r2SCAN meta-GGA run on Ni7Pt5 (P2) finished: energy above hull = 23 meV/atom, cohesive energy = 5.18 eV/atom, states at Fermi level = 0.78 per eV per atom, unenhanced Sommerfeld coefficient = 22.2 mJ/(mol K²), density = 14.91 g/cm³, formation energy with spin-orbit coupling = -0.089 eV/atom
r2SCAN meta-GGA run on Sc2RuSn2 (C2/m) finished: energy above hull = 96 meV/atom, cohesive energy = 4.75 eV/atom, states at Fermi level = 0.45 per eV per atom, unenhanced Sommerfeld coefficient = 5.30 mJ/(mol K²), density = 6.63 g/cm³, formation energy with spin-orbit coupling = -0.577 eV/atom
PBEsol+DMFT run on Fe6Ge2P (P-62m) finished: electronic heat capacity coefficient γ = 308.43 mJ/(mol K²)
r2SCAN meta-GGA run on Sc3SiSe2 (C2/c) finished: vibrational entropy (50 K) = 11.4 J/(mol K), vibrational entropy (100 K) = 49.8 J/(mol K), vibrational entropy (200 K) = 123.6 J/(mol K), vibrational entropy (298 K) = 176.4 J/(mol K), vibrational entropy (600 K) = 276.0 J/(mol K), vibrational entropy (1000 K) = 351.6 J/(mol K)
r2SCAN meta-GGA run on La2Ir4ZnGa3 (P-4m2) finished: energy above hull = 3 meV/atom, cohesive energy = 5.40 eV/atom, states at Fermi level = 0.39 per eV per atom, unenhanced Sommerfeld coefficient = 9.3 mJ/(mol K²), density = 11.65 g/cm³, formation energy with spin-orbit coupling = -0.749 eV/atom
r2SCAN meta-GGA run on Sc3Mg3PdAu2 (P-62m) finished: energy above hull = 17 meV/atom, cohesive energy = 3.76 eV/atom, states at Fermi level = 0.95 per eV per atom, unenhanced Sommerfeld coefficient = 20.07 mJ/(mol K²), density = 6.61 g/cm³, formation energy with spin-orbit coupling = -0.660 eV/atom
r²SCAN+U run on Li4FeSbO6 (C2) finished: isochoric heat capacity (50 K) = 18 J/(mol K), isochoric heat capacity (100 K) = 73 J/(mol K), isochoric heat capacity (200 K) = 175 J/(mol K), isochoric heat capacity (298 K) = 228 J/(mol K), isochoric heat capacity (600 K) = 278 J/(mol K), isochoric heat capacity (1000 K) = 292 J/(mol K)
r²SCAN+rVV10 run on CsCoScSe3 (Cmcm) finished: isochoric heat capacity (50 K) = 58.8 J/(mol K), isochoric heat capacity (100 K) = 105.6 J/(mol K), isochoric heat capacity (200 K) = 135.0 J/(mol K), isochoric heat capacity (298 K) = 142.8 J/(mol K), isochoric heat capacity (600 K) = 147.6 J/(mol K), isochoric heat capacity (1000 K) = 148.8 J/(mol K)
r2SCAN meta-GGA run on CaCo9Si4 (I4/mcm) finished: energy above hull = 10 meV/atom, cohesive energy = 4.84 eV/atom, states at Fermi level = 0.37 per eV per atom, unenhanced Sommerfeld coefficient = 12.3 mJ/(mol K²), density = 6.71 g/cm³
r²SCAN+DMFT at 600 K with a fixed double counting run on Ti5Si2C3 MAX phase finished: magnetic ions' share of the states at the poorer edge of the gap by DMFT, taken as 0 if there is no gap or a wide band sets it = 0.00 %, electronic heat capacity coefficient by DMFT = 6.43 mJ/(mol K²)
r²SCAN, harmonic, at constant volume run on ScAsS (Pnma) finished: harmonic heat capacity at 298 K by r2SCAN = 68.7 J/(mol K)
r2SCAN meta-GGA run on Sc6Cu16Al7 (Fm-3m) finished: energy above hull = 0.0 meV/atom, cohesive energy = 4.25 eV/atom, states at Fermi level = 0.39 per eV per atom, unenhanced Sommerfeld coefficient = 26.4 mJ/(mol K²), density = 5.82 g/cm³